According to DFT (r2SCAN), Tm₇Te (space group Cmcm) has a volume of the conventional unit cell of 933.4 Å³ and a number of atoms in the cell of 32.
At the DFT (r2SCAN) level, DyTmO₂(OH)₂ (space group Pm) shows a unit cell volume (Z = 1) of 85.36 Å³.
At the DFT (r2SCAN) level, CsTi4Ru10Al4As2 (space group I4/mmm) shows a unit cell volume (42 atoms) of 699.3 Å³ and a volume per atom of 16.65 Å³.
According to r2SCAN+rVV10, TaNiSe3 (space group Ama2) has a volume of the unit cell (Z = 4) of 449.6 Å³.
According to DFT (PBEsol), Ti₂HfCN₂ (space group P3m1) has a unit-cell volume (6 atoms) of 61.56 Å³.
According to PET-MAD-S 1.6 (machine-learned potential), Zr₄AlAsN₂ (space group P-6m2) has a volume of the unit cell of 129.3 Å³, a number of formula units Z of 1 and a volume per atom of 16.17 Å³.
At the r2SCAN+rVV10 level, W₃MoTe₄Se₄ (space group P3m1) shows a conventional cell volume of 276.5 Å³ and a number of formula units Z of 1.
According to DFT (r2SCAN), Rh₅Zn (space group P4/mmm) has a cell volume V of 81.84 Å³ and a number of formula units Z of 1.
According to optB88-vdW, SiO₂ (space group C2/c) has a unit cell volume of 325.5 Å³, a number of atoms in the cell of 24 and a volume per atom of 13.56 Å³.
According to HSE06+D3, AgF₂ (space group Fmm2) has a volume of the unit cell (24 atoms) of 350.6 Å³.
According to DFT-LDA, half-Heusler LiInGe has a unit cell volume of 239.8 Å³ and a number of formula units Z of 4.
According to DFT (r2SCAN), Ba₂Cd (space group I4/mmm) has a conventional cell volume (Z = 2) of 284.4 Å³ and a volume per atom of 47.40 Å³.